Within r2SCAN+U, PbAc2CoO6 [P21/c] is found to have an energy above hull of 38 meV/atom, a density of 9.38 g/cm³ and a formation energy with spin-orbit coupling of -2.470 eV/atom.

Within r2SCAN, HfAgTlS3 [P21/m, no. 11] is found to have an energy above hull of 9 meV/atom, a cohesive energy of 4.43 eV/atom, a density of 6.98 g/cm³ and a formation energy with spin-orbit coupling of -1.033 eV/atom.

Within r2SCAN, Be3ErP3 [R-3, no. 148] (remark: 4f levels left out) is found to have an energy above hull of 0.0 meV/atom and a density of 4.26 g/cm³.

C4H4O2N2 [P-1] was studied in r2SCAN+rVV10, where its energy above hull equals 251 meV/atom, its cohesive energy equals 4.95 eV/atom and its density equals 1.74 g/cm³.

Sc6OsO12 [R-3] was studied in r2SCAN, where its energy above hull equals 0.0 meV/atom, its cohesive energy equals 6.76 eV/atom, its density equals 5.04 g/cm³ and its formation energy with spin-orbit coupling equals -3.272 eV/atom.

Within r2SCAN+rVV10, HfLa3Rb3S8 [R-3m, no. 166] is found to have an energy above hull of 34 meV/atom, a cohesive energy of 5.20 eV/atom, a density of 3.99 g/cm³ and a formation energy with spin-orbit coupling of -2.099 eV/atom.

Ga3Rb [I-4m2, no. 119] was studied in r2SCAN, where its energy above hull equals 0.0 meV/atom, its cohesive energy equals 2.54 eV/atom and its density equals 4.96 g/cm³.

Within r2SCAN+rVV10, SnZnBaS4 [Fdd2, no. 43] is found to have an energy above hull of 10 meV/atom, a cohesive energy of 4.06 eV/atom, a density of 4.03 g/cm³ and a formation energy with spin-orbit coupling of -1.247 eV/atom. Experimentally, it has a density of 3.99 g/cm³ (orthorhombic, calculated from X-ray cell).

Within r2SCAN+U, MgMnGe2O6 [C2/c] is found to have an energy above hull of 16 meV/atom and a density of 4.67 g/cm³.

RbBaBiBr6 [P-31c] was studied in r2SCAN+rVV10, where its energy above hull equals 68 meV/atom, its cohesive energy equals 3.23 eV/atom, its density equals 4.09 g/cm³ and its formation energy with spin-orbit coupling equals -1.571 eV/atom.

Within r2SCAN+rVV10, C4H4CaO6 [C2/c, no. 15] is found to have an energy above hull of 133 meV/atom, a cohesive energy of 5.23 eV/atom and a density of 2.28 g/cm³.

Within r2SCAN, Na2CO3 [C2/m, no. 12] is found to have an energy above hull of 0.0 meV/atom, a cohesive energy of 4.92 eV/atom and a density of 2.61 g/cm³. When it is measured, the cohesive energy is 2809.5 kJ/mol (enthalpy of atomisation at 298.15 K) and the density is 2.54 g/cm³ (298 K).

BiBa6P3 [P21/m, no. 11] was studied in r2SCAN+rVV10, where its energy above hull equals 18 meV/atom, its cohesive energy equals 3.88 eV/atom, its density equals 4.66 g/cm³ and its formation energy with spin-orbit coupling equals -1.219 eV/atom.

Within r2SCAN+rVV10, Fe6Ba7S14 [C2/c, no. 15] is found to have an energy above hull of 0.0 meV/atom, a cohesive energy of 4.88 eV/atom and a density of 4.25 g/cm³.

Sr3O2(AsO4) [Cmc21] was studied in r2SCAN, where its energy above hull equals 83 meV/atom, its cohesive energy equals 5.00 eV/atom and its density equals 4.32 g/cm³.

ZrRb2Br2Cl4 [I4/mmm, no. 139] was studied in r2SCAN+rVV10, where its energy above hull equals 3 meV/atom, its cohesive energy equals 3.94 eV/atom and its density equals 3.48 g/cm³.